Computed values

Within r2SCAN, GaSiP (R3m) is found to have a cell volume V (hexagonal axes) of 363.2 Å³ and a number of formula units Z of 6.
Ni9ZnO10 (P-1) was studied in HSE06, where its unit cell volume equals 183.4 Å³, its number of formula units Z equals 1 and its volume per atom equals 9.170 Å³.